CaAl₂SiO₆ (Cc), Al_Ca defect | r2SCAN with HSE06 band edges | zero-phonon energy for hole capture at a centre of charge 0: 4.97 eV | Franck–Condon shift for hole capture at charge 0: 1.99 eV | mean energy of the phonons coupled to hole capture by a centre of charge 0: 49 meV | Huang–Rhys factor (lower bound) for hole capture in the 0 charge state: 40.4 | classical barrier ΔEb for non-radiative hole capture in the 0 charge state: 1.12 eV | vertical emission energy for radiative hole capture by the 0 state: 2.98 eV
CaY2S4 (Pnma), N on S's site, site 4c at 0.47 0.25 0.12 | r2SCAN with HSE06 band edges | E_ZPL (electron capture, initial charge 0): 1.91 eV | Franck–Condon shift for electron capture at charge 0: 0.84 eV | average phonon energy ⟨ħω⟩ for electron trapping at a defect of charge 0: 28 meV | lower bound on the Huang–Rhys factor S for electron capture in charge state 0: 30.2 | classical nonradiative multiphonon (NMP) barrier for electron capture in charge state 0: 0.35 eV | luminescence peak if a centre of charge 0 captures an electron radiatively: 1.08 eV